DFT results

crystal	space group	system	functional	remark	result
pyrochlore Tc$_{2}$Sm$_{2}$O$_{7}$	-	-	r²SCAN	-	Sm root mean square displacement (1D RMSD) at 0 K 0.034 Å; Tc root mean square displacement (1D RMSD) at 0 K 0.030 Å; O root mean square displacement (1D RMSD) at 0 K 0.054 Å
dysprosium oxysulfate	No. 15	positive charge carriers (holes)	r2SCAN + spin-orbit coupling	-	(PF/τ)_max (300 K) 39 ×10¹⁰ W/(m K² s); (PF/τ)_max (600 K) 50 ×10¹⁰ W/(m K² s); (PF/τ)_max (900 K) 48 ×10¹⁰ W/(m K² s)
C4H9N3O6	P1	-	r2SCAN+rVV10	-	electron band mass 17.00 m_0
NiCo$_{3}$Pt	No. 160	uniaxial strain ∥ [010]: +1.5%	HSEsol	-	calculated electronic band gap 0.00 eV
K2Zn3RhF12	C2/m	-	HSE	-	maximum absolute local magnetic moment on Rh (atomic-sphere integration) 0.62 Bohr magnetons
Al$_{2}$La$_{6}$O	No. 225	-	r²SCAN	metallic, and in good metals electrons carry most of the heat	B/G 1.56; speed of sound (longitudinal) 3.64 km/s; sound velocity v$_{T}$ (shear mode) 2.14 km/s; mean acoustic wave velocity 2.38 km/s; Debye temperature θ$_{D}$ 231 K; κ$_{ph}$,min 0.47 W/mK
Ag$_{2}$BaSiS$_{4}$	No. 23	-	r²SCAN	signs depend on the cell's orientation	piezoelectric coefficient d$_{14}$ 1.2 pC/N; piezoelectric coefficient d$_{25}$ -9.6 pC/N; piezoelectric coefficient d$_{36}$ 2.2 pC/N
ScY$_{3}$O$_{6}$	No. 36	-	r2SCAN + spin-orbit coupling	-	SOC-induced valence-band spin splitting 4 meV; conduction-band spin splitting 0.00 meV